Computed values

Calculations on CrUP2O8 [#8] with r2SCAN+U yield a volume per atom of 11.9 Å^3/atom.
Calculations on LuNaO2 [#166] with r2SCAN yield an electron effective mass m* of 0.40 m₀.